Compound & Symmetry & Case & Functional & Remark & Result \\
\hline
CaBr2·6H2O & P321 & N_O center, at (0.3, 0, 0) on a 3e lattice site & HSE06 & further charges may be stable & trap level Et − Ev (+/-) 1.61 eV; trap depth Ec − Et (+/-) 3.76 eV \\
SnSr6O8 & Fm-3m & Li_Sr center & r2SCAN with HSE06 band edges & further charges may be stable & trap level Et − Ev (0/-) 1.23 eV; trap depth Ec − Et (0/-) 2.73 eV \\